We ran PBEsol on WPtCd (space group P4/nmm) (-1.5% biaxial strain in the (001) plane) and found that its lowest optical phonon at the zone centre (negative if imaginary) is 34.67 cm⁻¹. We ran PET-MAD-S 1.6 (machine-learned potential) on La2Y2PSbBi2 (space group P2/m) (-2.4% biaxial strain in the (100) plane) and found that its lowest optical phonon at the zone centre (negative if imaginary) is 51.47 cm⁻¹. When PtSeTe (space group C2/m, #12) (+0.75% shear strain between [010] and [001]) is calculated with r2SCAN+D3(BJ), the lowest optical phonon at the zone centre (negative if imaginary) is 76.34 cm⁻¹. When Ta2W2Cu (space group C2/m, #12) is calculated with PBEsol, the lowest optical phonon at the zone centre (negative if imaginary) is 71.27 cm⁻¹. We ran PET-OMat-S (machine-learned potential) on CaAuCd3 (space group I4mm, #107) and found that its lowest optical phonon at the zone centre (negative if imaginary) is 52.19 cm⁻¹. When La4PAsSb2 (space group P2/m, #10) (+1% uniaxial strain along [001]) is calculated with PBEsol, the lowest optical phonon at the zone centre (negative if imaginary) is 68.23 cm⁻¹. We ran r2SCAN on MgAl2O4 spinel (-3% biaxial strain in the (110) plane) and found that its lowest optical phonon at the zone centre (negative if imaginary) is 259.6 cm⁻¹, its mean lattice thermal conductivity at 300 K is 45.29 W/(m K) and its mean lattice thermal conductivity at 300 K with a single isotope of each element is 45.92 W/(m K). As measured, unstrained MgAl2O4 (spinel, Fd-3m) has a thermal conductivity of 14.6 W/(m K) (298 K). We ran PBEsol on TaNbVN3 (space group P3, #143) and found that its lowest optical phonon at the zone centre (negative if imaginary) is 161.6 cm⁻¹, its resistivity from phonons at 300 K (in the basal plane) is 22.83 μΩ cm, its resistivity from phonons at 300 K (along c) is 29.89 μΩ cm, its electron-phonon coupling constant λ is 0.165 and its electrons' mean free path at 300 K is 15.74 nm.